{"formula": "rhombohedral lanthanum aluminate", "case": "interstitial Mg diffusion, q=+2", "xc": "r²SCAN", "remark": "2 of the search's elastic bands or relaxations gave no result, which could hide a lower path", "migration barrier (in all three dimensions) [eV]": 0.70}
{"formula": "Ga2O3", "case": "C migration by the interstitial mechanism, β-phase, charge +4", "xc": "CCSD(T) embedded in RPA+", "remark": "this method missed its lab check", "migration barrier (along [0 1 0]) [eV]": 1.47}
{"formula": "4H-silicon carbide", "case": "interstitial Mo diffusion, q=+1, unpaired electrons: 1", "xc": "HSE", "migration barrier (within the (0 0 1) plane) [eV]": 3.55}
{"formula": "zincblende boron arsenide", "case": "interstitial Si diffusion, q=+2", "xc": "CCSD(T) embedded in RPA+", "remark": "In r2SCAN a form with the displaced host atom further from the guest, or the host further rearranged, lies up to 0.8 eV below the lowest compact form; The region's orbitals weren't clearly set apart from the rest in both structures, so the two regions may not be alike; The program warned of embedding_orbital_count_uncertain; this method missed its lab check", "migration barrier (in all three dimensions) [eV]": 1.55}
{"formula": "ZnS", "sg": "F-43m", "case": "Be migration by the vacancy mechanism, zinc-blende, on Zn's site, paired with a vacancy of Zn, charge -2", "xc": "HSE", "migration barrier (in all three dimensions) [eV]": 1.74, "top of the highest hop in which the guest moves [eV]": 1.74}
{"formula": "ilmenite-type zinc metatitanate", "sg": "R3̄", "case": "O vacancy hopping, ion charge: -2, path: the easiest", "xc": "HSE06 on a learned potential's paths", "migration barrier [eV]": 0.74}
{"formula": "LaVO3", "sg": "P21/c", "case": "O migration by the vacancy mechanism, charge: -2, path: the easiest", "xc": "r2SCAN+U on a learned potential's paths", "migration barrier [eV]": 0.52}
{"formula": "bixbyite indium oxide", "case": "interstitial vanadium diffusion, q=+5", "xc": "HSE", "migration barrier (in all three dimensions) [eV]": 1.61}
{"formula": "ZnTe (zinc telluride)", "case": "interstitial Cl diffusion, q=-1", "xc": "RPA+ on r2SCAN's orbitals", "remark": "this method missed its lab check", "migration barrier (in all three dimensions) [eV]": 1.05}
{"formula": "ZnSe (zinc selenide)", "case": "interstitial Au diffusion, q=+1", "xc": "r²SCAN", "remark": "this method missed its lab check", "migration barrier (in all three dimensions) [eV]": 0.36}
{"formula": "Si", "sg": "Fd-3m", "case": "Fe migration by the interstitial mechanism, diamond-cubic, charge +1, unpaired electrons: 3", "xc": "HSE", "remark": "The lowest form's or the saddle's largest moves, in the smaller cell and then in HSE06, add up to over 0.8 Å, so HSE06's value is less sure", "migration barrier (in all three dimensions) [eV]": 0.62}
{"formula": "rocksalt lithium hydride", "case": "H vacancy hopping, q=+1", "xc": "RPA+ on r2SCAN's orbitals", "migration barrier (one hop, over the shortest distance, 2.83 Å) [eV]": 0.56}
{"formula": "InGaZnO4", "sg": "P2/m", "case": "He migration by the interstitial mechanism, ordered crystalline, charge 0", "xc": "HSE", "migration barrier (along [0 1 0]) [eV]": 1.10}
{"formula": "ordered zincblende In₀.₅Ga₀.₅As", "case": "interstitial Ag diffusion, q=+1", "xc": "RPA+ on HSE06's orbitals", "remark": "The program warned of gap_may_close", "migration barrier (in all three dimensions) [eV]": 0.35}
{"formula": "rhombohedral lithium tantalate", "case": "interstitial Ti diffusion, q=+4", "xc": "r²SCAN", "migration barrier (in all three dimensions) [eV]": 3.44}
{"formula": "ZrO2", "case": "As migration by the interstitial mechanism, monoclinic, charge -1", "xc": "HSE", "remark": "this method missed its lab check", "migration barrier (within the (1 0 0) plane) [eV]": 1.57}
{"formula": "NiNbB", "sg": "Cmcm", "case": "interstitial B diffusion, path: the easiest", "xc": "r2SCAN on a learned potential's paths", "migration barrier [eV]": 2.58}
{"formula": "Rh (rhodium)", "case": "Sn–vacancy pair moving on the Rh sublattice", "xc": "r²SCAN", "migration barrier (in all three dimensions) [eV]": 2.04, "top of the highest hop in which the guest moves [eV]": 0.89, "activation energy of diffusion [eV]": 3.55, "vacancy formation energy [eV]": 1.81, "solute-vacancy binding energy (positive if they attract) [eV]": 0.30}
{"formula": "cubic NbBaO₃", "case": "O vacancy hopping, path: the easiest", "xc": "r2SCAN on a learned potential's paths", "migration barrier [eV]": 2.11}
{"formula": "GaN (gallium nitride)", "case": "interstitial Ti diffusion, q=+2, unpaired electrons: 2", "xc": "HSE", "remark": "If the spin changes on the way, to 0 unpaired electrons, the barrier in r2SCAN could be as low as 1.26 eV; If the spin changes on the way, to 0 unpaired electrons, the barrier in HSE06 could be as low as 1.52 eV", "migration barrier (within the (0 0 1) plane) [eV]": 2.09}
{"formula": "rocksalt tantalum carbide", "case": "B–vacancy pair moving on the C sublattice", "xc": "r²SCAN", "migration barrier (in all three dimensions) [eV]": 4.26, "top of the highest hop in which the guest moves [eV]": 4.26}
{"formula": "Si3N4", "case": "Na migration by the interstitial mechanism, β-phase, charge +1", "xc": "HSE", "remark": "this method missed its lab check", "migration barrier (along [0 0 1]) [eV]": 0.01}
{"formula": "hexagonal lanthanum oxide", "case": "interstitial Al diffusion, q=+1", "xc": "CCSD(T) embedded in RPA+", "remark": "The lowest form's or the saddle's largest moves, in the smaller cell and then in HSE06, add up to over 0.8 Å, so HSE06's value is less sure; this method missed its lab check", "migration barrier (within the (0 0 1) plane) [eV]": 1.16}
{"formula": "GaP (gallium phosphide)", "case": "interstitial Ge diffusion, q=0", "xc": "RPA+ on HSE06's orbitals", "migration barrier (in all three dimensions) [eV]": 0.92}
{"formula": "zincblende boron nitride", "case": "interstitial Au diffusion, q=+1", "xc": "HSE", "remark": "this method missed its lab check", "migration barrier (in all three dimensions) [eV]": 3.62}